Simulation summary

r²SCAN predicts that Zn2PdSr2 (space group #38) has a reflectance (450 nm) of 45 %, a reflectance (550 nm) of 61 %, a reflectance (633 nm) of 65 % and a reflectance (650 nm) of 65 %.
r²SCAN predicts that Ca3NiGe3 (space group C2/m) has a reflectance (450 nm) of 44 %, a reflectance (550 nm) of 42 %, a reflectance (633 nm) of 42 % and a reflectance (650 nm) of 41 %.